According to r²SCAN, SrAg<sub>2</sub>Ga (No. 62) has an absorptive part of the interband relative permittivity at 3 eV of 7.6 and an absorptive part of the interband relative permittivity at 5 eV of 3.9.
According to r2SCAN+rVV10, C11H9BrN4S (Pc) has a m<sub>e</sub>* of 7.90 m_e.